DFT results

## BaPd8P4 (No. 87)
r²SCAN results
shortest Pd–P distance: 2.26 Å
shortest Ba–P distance: 3.56 Å

## KPdSb2 (No. 160)
r2SCAN+rVV10 results
shortest Pd–Sb distance: 2.69 Å
shortest K–Sb distance: 3.48 Å

## EuPaN2 (No. 166)
r²SCAN results
shortest Pa–N distance: 2.37 Å
shortest Eu–N distance: 2.71 Å

## Au7In2Ga2 (No. 12)
r²SCAN results
shortest Au–Ga distance: 2.56 Å
nearest-neighbour spacing d(Au–Au): 2.81 Å
shortest Au–In distance: 2.84 Å

## Mg2Pd2AgZn5 (P4/mbm)
r²SCAN results
shortest Mg–Pd distance: 2.56 Å
shortest Pd–Zn distance: 2.56 Å
shortest Ag–Zn distance: 2.80 Å

## TaNb2C3 (No. 12)
r²SCAN results
shortest Ta–C distance: 2.22 Å
shortest Nb–C distance: 2.24 Å

## FrTa(AsO4)2 (No. 12)
r²SCAN results
shortest As–O distance: 1.63 Å
shortest Ta–O distance: 1.95 Å
shortest Fr–O distance: 3.20 Å

## ScMgIn2 (No. 123)
r²SCAN results
shortest Mg–In distance: 3.12 Å
shortest Sc–In distance: 3.12 Å

## YRuIrSi2 (No. 119)
r²SCAN results
shortest Ir–Si distance: 2.38 Å
shortest Ru–Si distance: 2.38 Å
shortest Y–Si distance: 3.16 Å

## BiCl3 (bismuth chloride) (No. 62)
r2SCAN+rVV10 results
shortest Bi–Cl distance: 2.52 Å

## C15H12FN3O (No. 4)
r2SCAN+rVV10 results
shortest C–H distance: 1.08 Å
shortest C–O distance: 1.22 Å
nearest-neighbour spacing d(N–N): 1.32 Å
shortest C–F distance: 1.35 Å
shortest C–N distance: 1.35 Å
nearest-neighbour spacing d(C–C): 1.38 Å

## Ag4In3Sn2 (No. 12)
r²SCAN results
nearest-neighbour spacing d(Ag–Ag): 2.75 Å
shortest Ag–In distance: 2.81 Å
shortest Ag–Sn distance: 2.92 Å